First-principles data

[r2SCANh] TlCdCl3 [Pnma]: theoretical Eg^dir = 4.48 eV, theoretical electronic band gap Eg with SOC included = 3.88 eV, density = 5.27 g/cc, energy relative to competing phases = -21 meV per atom [experimental value: TlCdCl3 (phase not stated): density = 5.31 g/cm³]
[GGA-PBEsol] Na2Mn2Si2O7 [C2]: theoretical Eg^dir = 1.78 eV
[r²SCAN] CuMnO3 [P-1]: theoretical Eg^dir = 0.35 eV
[HSE] NaCuSe [P63/mmc]: theoretical Eg^dir = 1.17 eV
[HSE] In2Se2S [R-3m]: theoretical Eg^dir = 1.31 eV
[r²SCAN] CrVO4 [Pnc2]: theoretical Eg^dir = 0.73 eV
[r2SCAN+U] Fe2V4O13 [P4/m]: theoretical Eg^dir = 2.79 eV
[HSE] Cu2ZrCl6 [C2/m]: theoretical Eg^dir = 3.29 eV
[HSE] CeGaSbO6 [P312]: theoretical Eg^dir = 3.43 eV
[r²SCAN] Re3BeAlSi4 [C2]: theoretical Eg^dir = 0.68 eV
[HSE] Cs2GaH4I [P4/nbm]: theoretical Eg^dir = 5.33 eV
[HSE] Sr2PdTiO6 [P63/mmc]: theoretical Eg^dir = 3.42 eV